Computed values

Task: estimate the r2SCAN+rVV10 result for LaYCo (No. 71).
Answer: volume 25.5 Å³/atom